According to r2SCAN+rVV10, the monolayer WSi₂N₄/Ag (110) interface has an unrelaxed work of separation W_sep of 0.422 J m-2, an interlayer distance of 2.919 angstrom, a contact work function of 4.196 eV and a vacuum level with the sheet relative to that without it of -0.809 eV.
According to r2SCAN, Hf2Fe2Si2C (C2/m) has a magnetic moment per atom of 0.00 Bohr magnetons per atom.
At the HSE06 level, a neutral In vacancy defect (5-fold site) in a sheet of In₂SSeTe (simulation box of 35 atoms) (remark: doubtful: the cells may differ in a second way, such as a distortion that only some of them made, so their differences needn't come from the stated change) shows an E_vac − EF of 4.58 eV.
According to HSE06 + SOC, CB electrons in rock-salt RbH (Fm-3m) has an absolute Seebeck coefficient S(T = 600 K) at doping level N = 1e+18 cm⁻³ of -611 uV/K, an absolute Seebeck coefficient S(T = 600 K) at doping level N = 1e+19 cm⁻³ of -413 uV/K, an absolute Seebeck coefficient S(T = 600 K) at doping level N = 1e+20 cm⁻³ of -222 uV/K and an absolute Seebeck coefficient S(T = 600 K) at doping level N = 1e+21 cm⁻³ of -74 uV/K.
According to r2SCAN + SOC, CB electrons in AgMgInSe₃ (Cm) (remark: The undoped crystal's own electrons and holes change the coefficient by 10 μV/K or more up to 10¹⁸ per cm³ at 900 K, and the second set's often at heavier doping and lower temperature too. Those values hang on the gap, and on giving electrons and holes the same relaxation time. r2SCAN usually makes a gap too narrow. HSE06 gives these bands a gap of 1.21 eV) has an absolute Seebeck coefficient S(T = 600 K) at doping level N = 1e+18 cm⁻³ of -336 uV/K, an absolute Seebeck coefficient S(T = 600 K) at doping level N = 1e+19 cm⁻³ of -158 uV/K and an absolute Seebeck coefficient S(T = 600 K) at doping level N = 1e+20 cm⁻³ of -52 uV/K.
According to r2SCAN+rVV10, C7H4CoO2S (C2/c) has a critical temperature for antiferromagnetic order of 48 K, a T_ord (mean field) of 323 K, a paramagnetic Curie temperature θp of -359 K, a magnon bandwidth W of 54 meV and a spin-wave velocity vsw (maximum) of 26 km s⁻¹.
At the r2SCAN+U level, Ca3Mn3(AsO4)4 (P21/c) shows an electron effective mass along a direction 16° from [001] of 0.52 m_e and an effective electron mass m*e (⊥ to that direction) of 0.47 m_e.
According to r2SCAN, YOsH6 (R-3m) has a magnetic moment per atom of 0.12 Bohr magnetons per atom.